rhombohedral scandium hafnium titanium nitride Sc₃Hf₄TiN₈ (#166)
functional: r²SCAN
incompressibility: 249 GPa

orthorhombic Ca₉La₃Ni₃Ti₅TaN₁₈ (#42)
functional: r²SCAN
incompressibility: 123 GPa

Cs3RbPb2Ge2 (C2)
functional: r2SCAN+rVV10
incompressibility: 12 GPa

rhombohedral Ag₆TeF₁₂ (#148)
functional: r²SCAN
incompressibility: 58 GPa

rhombohedral zinc manganese selenide ZnMnSe₂ (#160)
functional: r²SCAN
incompressibility: 58 GPa
experiment: Zn0.5Mn0.5Se (alloy): bulk modulus = 55 GPa (ultrasonic)

trigonal YAlSiTe (#156)
functional: r2SCAN+rVV10
incompressibility: 67 GPa

orthorhombic NiAsP (#31)
functional: r²SCAN
incompressibility: 138 GPa

hexagonal chromium palladium germanide CrPdGe (#189)
functional: r²SCAN
incompressibility: 133 GPa

C6H6N2O2 (P21/c)
functional: r2SCAN+rVV10
incompressibility: 24 GPa

monoclinic manganese tantalum selenide MnTaSe₄ (#12)
functional: r2SCAN+rVV10
incompressibility: 35 GPa

orthorhombic BaLaAgSe₂S (#63)
functional: r2SCAN+rVV10
incompressibility: 50 GPa

tetragonal Y₂Zn₅Ga₃ intermetallic (#115)
functional: r²SCAN
incompressibility: 86 GPa